r2SCAN+rVV10 predicts that the cubic AlSb(110)/tetragonal InGaSb₂(100) [zincblende (110)] heterointerface, coincidence cell 2 (remark: not checked against measurements) has a valence offset (film less substrate) of -0.55 eV and a conduction offset (film less substrate) of 0.85 eV.
r2SCAN+rVV10 with HSE06 band edges predicts that P-3m1 ZrSe2(0001) on R3m MoS2(0001) has a valence offset (film less substrate) of 0.01 eV and a conduction offset (film less substrate) of -0.56 eV.
r2SCAN+rVV10 with HSE06 band edges gives the monoclinic HfS₃(001)/cubic YN(100) heterointerface a valence offset (film less substrate) of -1.36 eV and a conduction offset (film less substrate) of -0.49 eV.
r2SCAN+rVV10 with HSE06 band edges gives the cubic ErAuSn(110)/tetragonal SnO₂(100) heterointerface (remark: 4f levels left out) a valence offset (film less substrate) of 3.57 eV and a conduction offset (film less substrate) of 0.742 eV.
r2SCAN+rVV10 with HSE06 band edges gives the tetragonal CuAlS₂(110)/tetragonal BaO₂(001) heterointerface a valence offset (film less substrate) of 0.13 eV and a conduction offset (film less substrate) of -0.59 eV.
r2SCAN+rVV10 with HSE06 band edges predicts that Fm-3m TbN(100) on R32 Ga7Te10(01-12) (remark: 4f levels left out) has a valence offset (film less substrate) of -0.51 eV and a conduction offset (film less substrate) of -1.26 eV.
r2SCAN+rVV10 with HSE06 band edges predicts that the cubic Cu₃TaSe₄(110)/cubic La₂Zr₂O₇(110) heterointerface has a valence offset (film less substrate) of 2.11 eV and a conduction offset (film less substrate) of -1.05 eV.
r2SCAN+rVV10 with HSE06 band edges gives the tetragonal Ba₂PbO₄(001)/cubic PbS(100) heterointerface a valence offset (film less substrate) of -2.34 eV and a conduction offset (film less substrate) of -0.379 eV.